First-principles data

Formula  Space group  Method  Result
TbRhO3  Pnma  r2SCAN meta-GGA  cell volume V (20 atoms) 229.4 Å³
Cu2ZnZrSe4  I-42m  r2SCAN meta-GGA  volume of the unit cell (16 atoms) 369.4 Å³; volume per atom 23.09 Å³
Pt$_2$Ti$_2$GeSi  R3m  r2SCAN+rVV10  cell volume (hexagonal axes, 36 atoms) 613.9 Å³
AgCuS  Cmcm  r2SCAN+rVV10  conventional cell volume 213.0 Å³; number of formula units Z 4